First-principles data

Task: estimate the AMSET in r2SCAN with spin-orbit coupling result for double perovskite Ba2ScTaO6 (temperature: 300, carriers: electrons, doping: 19).
Answer: AMSET electron drift mobility at T = 300 K 54 cm²/(V s) and Seebeck coefficient calculated with AMSET at 300 K and an electron concentration of 10¹⁹ cm⁻³ -276 μV/K

Q: What does AMSET in r2SCAN with spin-orbit coupling give for Rb4OBr2 (I4/mmm) (temperature: 300, carriers: electrons, doping: 19)?
A: The AMSET electron drift mobility at T = 300 K is 10 cm²/(V s), the Seebeck coefficient calculated with AMSET at 300 K and an electron concentration of 10¹⁹ cm⁻³ is -182 μV/K and the AMSET power factor at 300 K and optimal electron doping is 2.7 μW/(cm K²).

Task: estimate the AMSET (r2SCAN's bands fitted to HSE06's, with spin-orbit coupling) result for InSCl (P21/m) (temperature: 300, bands: hse06, carriers: electrons, doping: 19).
Answer: AMSET electron drift mobility at T = 300 K 54 cm²/(V s), electron mobility μe at 300 K along the second-highest-mobility axis (AMSET) 59 cm²/(V s), relative contribution of polar optical phonons to electron scattering in the pure crystal at 300 K 99 %, polar optical phonon scattering rate of electrons in the pure crystal at 300 K 105.9 per ps, electron drift mobility μ computed using AMSET at a carrier density of 10¹⁹ cm⁻³ and 300 K 108 cm²/(V s) and electrical conductivity σ calculated with AMSET for 10¹⁹ cm⁻³ electron doping at 300 K 173 S/cm

Q: What does AMSET (r2SCAN's bands fitted to HSE06's, with spin-orbit coupling) give for demicheleite-(Cl) (BiSCl) (Pnma) (temperature: 300, bands: hse06, carriers: electrons, doping: 19)?
A: The AMSET electron drift mobility at T = 300 K is 10 cm²/(V s), the electron mobility μe at 300 K along the second-highest-mobility axis (AMSET) is 7 cm²/(V s), the relative contribution of polar optical phonons to electron scattering in the pure crystal at 300 K is 98 %, the polar optical phonon scattering rate of electrons in the pure crystal at 300 K is 232.8 per ps and the Seebeck coefficient calculated with AMSET at 300 K and an electron concentration of 10¹⁹ cm⁻³ is -264 μV/K.